We ran HSE06+D3(BJ) on HfTi2S6 (space group C2/m) (fixed HfZr2S6 cell) and found that its theoretical minimum direct energy gap is 1.294 eV.
When Nb4MoSn2Si (space group I4/mcm) is calculated with DFT-r2SCAN, the niobium 4d occupation number per atom is 4.4, the occupied Nb 4d band centre relative to E_F is -2.34 eV, the molybdenum 4d occupation number per atom is 5.3, the occupied Mo 4d band centre relative to E_F is -2.51 eV, the tin 5s occupation number per atom is 1.2 and the occupied Sn 5s band centre relative to E_F is -8.56 eV.
We ran DFT-r2SCAN on pyrochlore Bi2Sn2O7 (space group Fd-3m) and found that its distance to the convex hull is 22 meV atom⁻¹, its cohesive energy of the solid is 4.43 eV/atom, its crystal density is 8.50 g/cm3 and its spin-orbit-corrected formation energy per atom is -1.511 eV/atom.
We ran DFT-HSE06 on TiIrRhIn (space group I-4m2) (+1% (001) biaxial strain) and found that its frequency of the lowest Γ-point optical mode (negative values denote imaginary frequencies) is 137.4 cm^-1.
We ran PET-OMAD-S (machine-learned potential) on TiIrSi (space group Pnma) and found that its VRH shear modulus G is 95.10 GPa, its Hill-averaged Young's modulus is 247.1 GPa, its Poisson's ratio (Hill) is 0.299, its longitudinal sound speed in the polycrystalline material is 5.647 km/s, its speed of sound (shear waves, polycrystal) is 3.024 km/s and its Debye temperature from elastic constants is 414.5 K.
We ran DFT-r2SCAN on Nb2B3 (space group Cmcm) and found that its α_V/3 at 1000 K is 7.6 10⁻⁶/K and its α_V/3 at 1300 K is 7.8 10⁻⁶/K.
We ran HSE06 + spin-orbit coupling on free carriers (electrons) in BaGeTeO6 (space group P312) and found that its maximum S²σ/τ at room temperature is 2.9 ×10¹⁰ W/(m K² s), its maximum S²σ/τ at 600 K is 7.8 ×10¹⁰ W/(m K² s) and its maximum S²σ/τ at 900 K is 14 ×10¹⁰ W/(m K² s).
We ran DFT-r2SCAN on NaHoPd6O8 (space group Pm-3) and found that its real part of the dielectric constant at a wavelength of 633 nm is 0.96 and its optical dielectric constant (imaginary part, 633 nm) is 13.
When Cs3RbTe2 (space group P-4m2) (-1.5% biaxial strain in the (001) plane) is calculated with vdW-DF3-opt1, the volume per atom is 53.7 Å³/atom.
We ran SevenNet-0 (machine-learned potential) on a Ge(Si) center in Mg3ZnSi2O8 (space group P-3m1) (site fraction 1/6) and found that its substitutional energy is 3.30 eV.
When BaZnPb2 (space group I4/mmm) (uniaxial strain ∥ [110]: +1.5%) is calculated with DFT (LDA), the theoretical E_gap is 0.00 eV.
We ran r²SCAN+rVV10 with HSE06 band edges on a V(N) center in alpha-TiNBr (remark: further charges may be stable) and found that its no. of unpaired e⁻ (charge +3) is 0.00, its no. of unpaired e⁻ (charge +2) is 1 and its no. of unpaired e⁻ (charge +1) is 0.00.
We ran DFT-r2SCAN on chalcopyrite CdGeP2 (space group I-42d) (-3% (110) biaxial strain) (remark: without LO-TO splitting) and found that its highest optical phonon frequency at Γ is 405 cm^-1.
When K2VO(P2O7) (space group P4bm) is calculated with DFT-HSE06, the magnitude of the largest V magnetic moment within atomic spheres is 0.71 Bohr magnetons and the magnitude of the largest O magnetic moment within atomic spheres is 0.10 Bohr magnetons.
When NbCrPt6 (space group P4/mmm) is calculated with DFT-r2SCAN, the slope of ln(magnetic moment) vs. ln(volume) is 0.29 and the bulk modulus −V(∂P/∂V) is 247 GPa.
We ran r²SCAN+rVV10 with HSE06 band edges on a film of cubic InSb (110) on cubic CaTe (100) and found that its valence band discontinuity ΔE_v (positive if higher in InSb) is 0.779 eV and its conduction band discontinuity ΔE_c (positive if higher in InSb) is -1.16 eV.